When rocksaline MgWN2 is calculated with DFT-r2SCAN, the density is 10.15 g cm⁻³, the formation energy with respect to competing phases is -201 meV per atom and the cohesive energy E_c is 5.90 eV per atom.

We ran DFT-r2SCAN on ZrAuIn(3 1 1) surface in F-43m (terminated by half a plane of Au over Zr, from the bulk band edges) and found that its conduction band minimum below the vacuum level is 3.28 eV.

When Ru4Al3In9 in P1 is calculated with DFT-r2SCAN, the lattice parameter a is 6.935 Å, the b-axis lattice constant is 6.966 Å, the unit-cell parameter c is 6.971 Å, the density is 7.498 g cm⁻³, the mean NN distance is 2.607 Å and the minimum distance from In to its nearest neighbors is 2.618 Å.

We ran DFT-r2SCAN on CeRuB2 in Pnma and found that its absorption cross section per unit volume of a small sphere in water from 400 to 700 nm is 11 μm²/μm³ and its absorption cross section per unit volume of a small sphere in water from 700 to 1350 nm is 3.8 μm²/μm³.

When a F atom occupying an O lattice site in Bi4O7 in P-1 (2i site, fractional coordinates 0.29, 0.05, 0.44, in equilibrium with the competing phases the host would decompose into) is calculated with r2SCAN with HSE06 band edges, the defect formation enthalpy with the Fermi energy at midgap is 0.26 eV.

We ran DFT-r2SCAN on Mg2TiRh4Ga in P4/mmm and found that its L* value is 77, its CIELAB a* is 0.00, its b* value is -2 and its C*_ab is 2.

When La2ZnAs4 in I-4m2 is calculated with DFT-r2SCAN, the Drude plasma frequency is 4.52 eV, the Fermi velocity v_F (rms) is 8.05 ×10⁵ m/s, the product of electrical resistivity ρ and carrier mean free path λ is 24.3 ×10⁻¹⁶ Ω m², the lowest free-carrier plasma energy is 0.59 eV, the maximum Drude plasma frequency is 5.52 eV and the ρλ product along the best axis is 16.4 ×10⁻¹⁶ Ω m².

We ran DFT-r2SCAN on Gd3Sb5O12 in I-43m and found that its phonon free energy F_ph(50 K) is 56 meV per atom, its phonon free energy F_ph(100 K) is 53 meV per atom, its phonon free energy F_ph(200 K) is 40 meV per atom, its phonon free energy F_ph(298 K) is 19 meV per atom, its phonon free energy F_ph(600 K) is -83 meV per atom and its phonon free energy F_ph(1000 K) is -276 meV per atom.

We ran DFT-r2SCAN on NaScSi2O6 in C2/c and found that its density is 3.21 g cm⁻³, its formation energy with respect to competing phases is -32 meV per atom and its cohesive energy E_c is 6.31 eV per atom.

When a Li atom occupying a Ca lattice site in CaY2ZrO6 in R3 is calculated with DD-RSH-CAM, the (0/+) defect level above the top of the valence band is 1.90 eV, the (0/+) defect level below the bottom of the conduction band is 5.68 eV, the (-/0) defect level above the top of the valence band is 1.96 eV and the (-/0) defect level below the bottom of the conduction band is 5.62 eV.

When CuZnIrO4 in Imma is calculated with DFT-r2SCAN, the computed energy gap including spin-orbit interaction is 0.00 eV.

We ran r2SCAN+rVV10 on C34H24F6MnN4O8 in P-1 and found that its spontaneous magnetization is 0.079 T.

We ran DFT-r2SCAN on SnTa4Se8 in P63/mmc and found that its density of states at the Fermi level with spin-orbit coupling is 0.29 per eV per atom.

When WNi6Ga(1 0 1) surface in P4/mmm (terminated by 2 Ni over WNi and, on the other side, terminated by NiGa over 2 Ni) is calculated with DFT-r2SCAN, the mean surface excess energy per unit area is 2.63 J/m^2 and the directionally averaged mean tensile surface stress f is 2.6 N/m.

When ZnScGaO4 in R3m is calculated with r2SCAN+SOC, the energy separation of the spin-split valence bands is 0.00 meV and the CB spin splitting is 0.00 meV.

We ran r2SCAN+rVV10 with HSE06 band edges on a Zn atom occupying an In lattice site in AgMg2InTe4 in I-42m and found that its (-/0) defect level above the top of the valence band is 0.15 eV and its (-/0) defect level below the bottom of the conduction band is 1.91 eV.

In the lab, LiNbO3 (R3c) shows a density of 4.7 g/cm³ (single crystal, Li-deficient). When ferroelectric LiNbO3 in R3c is calculated with DFT-r2SCAN, the density is 4.64 g cm⁻³, the formation energy with respect to competing phases is -27 meV per atom and the cohesive energy E_c is 6.10 eV per atom.

When Mo3S2Se3Te in Cm is calculated with r2SCAN+D3(BJ), the formation enthalpy is -0.76 eV per atom.

We ran DFT-r2SCAN on Pt3Ag3Au in P63/m and found that its ρλ product along the least favorable axis is 20.0 ×10⁻¹⁶ Ω m².

When In2AlSb3 in I4/mmm is calculated with DFT-HSE06, the average DOS within approximately ±0.2 eV of the Fermi level is 0.534 states/eV per atom.

We ran DFT-r2SCAN on V4Mn3Ga in Pmmm and found that its occupation n_4p per Ga atom is 2.7 and its Ga 4p-band center vs. E_F (occupied states) is -3.12 eV.

We ran DFT-r2SCAN on Mg2RhAu3Zn10 in Cm and found that its average nearest-neighbor distance at the 11-coordinate Rh site is 2.693 Å.

We ran RPBE on Cr5Se8(2 0 -1) surface in C2/m and found that its hydrogen adsorption energy calculated with the RPBE functional is 0.44 eV, its adsorption energy of OH calculated with the RPBE functional is 0.45 eV and its ΔE_H* − ΔE_OH* from RPBE is 0.00 eV.

When Ag3MnS4 in I-42m is calculated with DFT-r2SCAN, the G-modulus is 8.9 GPa, the modulus of elasticity in tension is 25.6 GPa, the ν is 0.43, the density is 4.86 g cm⁻³, the modulus of hydrostatic compression is 60.8 GPa and the universal anisotropy index A^U is 0.54.

When the CuAu(101)–ZrO2(001) (baddeleyite type) interface is calculated with r2SCAN+rVV10 (remark: this method failed a lab check: a work of adhesion's change between two substrates), the work of separation is 1.07 J/m^2, the metal–substrate work of adhesion W_a (not exceeding 2σ_metal) is 1.07 J/m^2 and the Young contact angle θ_Y is 104 degrees.

We ran DFT-PBEsol on BiAlPAs in Cc and found that its atomic volume is 24.1 Å^3/atom.

We ran r2SCAN shifted to the HSE06 gap on La4VOSe6 in P63mc and found that its long-wavelength refractive index is 2.61, its high-frequency dielectric constant is 6.81, its index of refraction n for 589 nm light is 2.77, its static electronic birefringence is 0.040, its optical birefringence at 589 nm is 0.061 and its ν_d is 12.

When Au2ZnSnSeTe3 in Cm is calculated with DFT-PBEsol, the average nearest-neighbor distance at the 4-coordinate Zn site is 2.612 Å.

We ran DFT-r2SCAN on Hf6CuBi2 in P-62m and found that its occupation n_5d per Hf atom is 3.1, its Hf 5d-band center vs. E_F (occupied states) is -1.81 eV, its occupation n_3d per Cu atom is 9.5, its Cu 3d-band center vs. E_F (occupied states) is -3.91 eV, its occupation n_6s per Bi atom is 1.5 and its Bi 6s-band center vs. E_F (occupied states) is -12.09 eV.

When K3NbTe4 in I-43m is calculated with r2SCAN+rVV10, the energy above the ground-state hull is 20 meV per atom, the cohesive energy E_c is 3.38 eV per atom, the density is 3.96 g cm⁻³ and the formation energy per atom including spin-orbit coupling is -0.934 eV per atom.

When NdPdAs in P63/mmc is calculated with DFT-HSE06, the thermopower of the undoped material at 300 K assuming DOS-proportional scattering is 114 μV K⁻¹, the thermopower of the undoped material at 600 K assuming DOS-proportional scattering is 110 μV K⁻¹ and the thermopower of the undoped material at 900 K assuming DOS-proportional scattering is 86 μV K⁻¹.

When LiTl2GdCl6 in P-1 is calculated with r2SCAN+rVV10, the occupation n_6s per Tl atom is 2.0, the VBM-referenced center of mass of the occupied Tl 6s partial DOS is -2.64 eV, the occupation n_6p per Tl atom is 0.7, the occupation n_5d per Gd atom is 1.7, the occupation n_4f per Gd atom is 7.1 and the VBM-referenced center of mass of the occupied Gd 4f partial DOS is -3.14 eV.